Calculated properties

DFT-HSE06 run on germanium substituting for gallium at the Pt(110)/β-Ga₂O₃(100) interface, incorporated dose: 1.89x10^14 at/cm2 (remark: a lone dopant may differ; an idealized interface; the same calculation in r2SCAN failed its lab check on Si and Ge) finished: Schottky barrier height for electrons = 0.85 eV, p-type Schottky barrier height = 3.34 eV
r²SCAN with hybrid band edges run on amorphous Al₀.₉Si₀.₁N₁.₀₃/InAlAs₂ heterojunction (remark: a learned potential made the glass; this method failed its lab check) finished: electron barrier height = 0.918 eV, hole barrier height = 1.457 eV